At the rVV10 level, HfRh (Pm-3m) shows a magnetic moment per formula unit of 0.00 μB.

At the r2SCAN+rVV10 level, β-Hg<sub>2</sub>MoO<sub>4</sub> shows a magnetic moment per formula unit of 0.00 μB.

According to r2SCAN+rVV10, La<sub>4</sub>GeBi<sub>2</sub> (I-42d) has a magnetic moment per formula unit of 1.69 μB.

At the r2SCAN+rVV10 level, La<sub>32</sub>NTe<sub>23</sub> (I-4) shows a magnetic moment per formula unit of 0.00 μB.